With r²SCAN+rVV10, we obtain for PtZn2Cu4 [R3m] a density of electronic states g(E) within roughly 0.2 eV on either side of the Fermi level of 0.329 states/eV per atom.
With HSE12, we obtain for CaHfSb2 [R3m] a density of electronic states g(E) within roughly 0.2 eV on either side of the Fermi level of 0.158 states/eV per atom and a Fermi-surface average of vF of 5.462 10⁵ m/s.